Computed values

Compound & Space group & Functional & Result \\
\hline
monoclinic Zr4SnSi3 & P21/m, no. 11 & r2SCAN & degree of cancellation of the positive thermal expansivity contribution by negative-γ phonon modes at T = 300 K (r2SCAN meta-GGA) 0.00 %; fully quasi-harmonic mean linear thermal expansivity at T = 300 K computed with r2SCAN 8.6 ppm/K \\
cubic La6Mg23Si & Fm-3m, no. 225 & r2SCAN & degree of cancellation of the positive thermal expansivity contribution by negative-γ phonon modes at T = 300 K (r2SCAN meta-GGA) 0.00 %; fully quasi-harmonic mean linear thermal expansivity at T = 300 K computed with r2SCAN 16.9 ppm/K; classical-limit thermal pressure coefficient (r2SCAN) 1.90 MPa/K \\
tetragonal Cu3Ag & P4/nmm, no. 129 & r2SCAN & degree of cancellation of the positive thermal expansivity contribution by negative-γ phonon modes at T = 300 K (r2SCAN meta-GGA) 0.00 %; fully quasi-harmonic mean linear thermal expansivity at T = 300 K computed with r2SCAN 19.5 ppm/K; Eα² at 300 K (Young's modulus E, mean linear CTE α from r2SCAN) 27.8 J/(m³ K²) \\